DFT results

C10H10Cl6CoN2 in P-1 by r²SCAN+rVV10 => energy above the hull (EAH) 207 meV/atom, cohesive energy (E_coh) 4.52 eV atom⁻¹, density 1.84 g/cm^3
AgFeBr4 in P-42c by r²SCAN+U+rVV10 shifted to the HSE06 gap => theoretical onset energy in excess of the band gap E_g 0.14 eV, energy at which direct absorption first reaches 10 per micrometre 2.74 eV, direct-transition absorption coefficient α(589 nm) 0.00 per μm, photovoltaic efficiency limit of a 0.5 μm film from direct optical transitions 9.0 %
AlGaTe2 in P4/mmm by PET-MAD-S 1.6 (machine-learned potential) => maximum zone-centre vibrational frequency of the computational cell 170.6 cm^-1, alloy formation enthalpy from the Fm-3m parent compounds GaTe and AlTe -7.422 meV/atom
germane in I-43m by HSE06+D3 => density 1.619 g/cm^3, mean NN distance 1.523 Å, average distance from the Ge site to its 4 nearest neighbors 1.523 Å
Ga4As3Bi in C2, Zn_Ga defect (next to 2 As and 2 Bi), 1-in-24 replacement by HSE06 (remark: doubtful) => total spin moment per cell 0.272 μ_B, largest local spin magnetic moment μ_spin 0.035 μ_B
Sr3Pd2Ga9 in Immm by r2SCAN => G-modulus 40.8 GPa, Young's modulus 98.5 GPa, density 6.51 g/cm^3
TiNbAuGa in Pmmm by r2SCAN => CIELAB lightness L* 75, colour parameter a* 3, b* value 1, CIE 1976 a,b chroma 3
NaPbP3O9 in P-1 by r²SCAN shifted to the HSE06 gap => long-wavelength refractive index 1.69, electronic contribution to the dielectric constant 2.85, refractive index at 589 nm 1.71, optical birefringence (λ → ∞) 0.037, birefringence at a wavelength of 589 nm 0.039, Abbe no. 51
AlSnTe3 in P-31m, +2% biaxial strain in the (0001) plane by r²SCAN+rVV10 => lowest optical phonon frequency at Γ (imaginary shown as negative) 34.02 cm^-1
calcium monosilicide in P212121 by r2SCAN => m*_DOS (electrons) 1.5 m0, N_c at room temperature 4.5e+19 per cm³, energy separation to the next conduction band 0.00 eV, valence-band hole effective mass 0.88 m0, valence-band density-of-states effective mass 2.1 m0, N_V (300 K) 7.7e+19 per cm³
SrLa2Ta2N6 in I4/mmm by r2SCAN => E_f -1.53 eV atom⁻¹
a-HfO2-SiO2-SrO (32 mol% SiO2 and 16 mol% SrO, balance HfO2) by r²SCAN+rVV10 (remark: a learned potential made the glass) => density 6.149 g/cm^3, Young's modulus 90.581 GPa, average cation coordination 5.502, mean nearest-neighbour bond distance 2.084 Å, formation energy E_f -3.434 eV atom⁻¹
Mn4Pt5 in I4/mmm by PBEsol (remark: not the ground state) => mean atomic volume 14.4 A^3/atom
In2Ga3BSb6 in Pmm2 by AM05 => E_f 0.07 eV atom⁻¹
Ti2Ni2Pt in P4/mbm by r2SCAN => Ti–Ni nearest-neighbor distance 2.40 Å, Ni–Pt nearest-neighbor distance 2.68 Å
zirconium nitride chloride/gallium(II) sulfide heterobilayer by r²SCAN+rVV10 => E_b 12.6 meV Å⁻², interlayer distance d 3.38 Å, interface dipole -0.0472 eV
Sr6PN2F3 in C2/m by r2SCAN => electric field gradient (EFG) V_zz at phosphorus nuclei 3.76 ×10²¹ V/m², asymmetry parameter η of the P EFG tensor 0.05, electric field gradient (EFG) V_zz at nitrogen nuclei 0.95 ×10²¹ V/m², asymmetry parameter η of the N EFG tensor 0.40, unsigned quadrupole coupling constant (QCC) of N 0.468 MHz, maximum nitrogen nuclear quadrupole resonance (NQR) frequency 0.397 MHz
La3MgAl2 in P-3m1 by r2SCAN => ρλ along the worst axis 40.7 ×10⁻¹⁶ Ω m²
Y5ZrZn4 in P4/mmm by r2SCAN => bulk modulus 62 GPa
Sr3SbBO3 in P63/mmc, Li on Sr's site, site 4f at 1/3 2/3 0.61, in the growth that favours it most by r²SCAN with HSE06 band edges (remark: further charges may be stable) => defect formation energy at the valence band maximum (q = 0) 0.94 eV, defect formation energy at the valence band maximum (q = -1) 1.97 eV
alumina in R-3c, diffusion of interstitial silicon, corundum, q=+4 by HSE06 (remark: r2SCAN's barrier changed by +0.51 eV from the smaller supercell to the larger, so it may not be converged in the cell's size) => migration barrier for 3D diffusion 3.21 eV
Li6AlSb3 in P21/m by r2SCAN => theoretical direct gap E_g,dir with spin-orbit coupling included 0.95 eV
aluminum(111) bonded to Ca-ended calcium zirconate (010) by r²SCAN+rVV10 => equilibrium interfacial distance d_0 2.43 Å
Cu5Au in Cm by r2SCAN => second-order elastic constant C46 2.2 GPa